DFT results

r2SCAN meta-GGA gives BaPb3 [No. 221] a volume of the unit cell of 133.4 Å³ and a number of formula units Z of 1.
r2SCAN meta-GGA predicts that GeP2 [No. 36] has a volume of the unit cell of 567.4 Å³ and a number of formula units Z of 8.